In1 Mg1 Tm1 (space group #189)
functional: r2SCAN
unit cell volume: 220.5 Å³
number of atoms in the cell: 9
volume per atom: 24.50 Å³

SrMgO2 (space group P3121)
functional: r2SCAN
volume of the unit cell (Z = 3): 183.6 Å³